At the r2SCAN meta-GGA level, CaLaSn₂ (Amm2, No. 38) shows a theoretical band gap including spin-orbit coupling of 0.00 eV.
At the r2SCAN meta-GGA level, MgPtZn₂ (Pnma, No. 62) shows a density of electronic states at εF of 0.35 per eV per atom.